DFT results

Crystal	Space group	Case	Method	Remark	Result	experiment
T-CuLa2O4	I4/mmm, tetragonal	-	r2SCAN shifted to the HSE06 gap	-	photon energy hν at the 1 per micron onset of direct absorption 3.19 eV; calculated absorption edge offset above Eg 0.42 eV; photon energy hν at the 10 per micron onset of direct absorption 3.31 eV; coefficient of direct absorption for 589 nm light 0.00 per μm; ideal PCE at 0.5 μm absorber thickness (direct transitions only) 2.4 %	-
Hf2N2S	P-3m1, trigonal	-	HSE06	-	total magnetic moment per atom 0.00 μ_B/atom	-
rocksalt TeTm	-	4f electrons in the valence	PBEsol+U	without LO-TO splitting	highest Γ-point phonon frequency 111 cm-1	zone-centre TO phonon = 115 cm⁻¹ (IR reflectivity)
garnet Al5O12Y3	Ia-3d, cubic	Fe interstitial migration, charge state +3, unpaired electrons: 5	HSE06	-	3D migration energy barrier Em 0.90 eV	-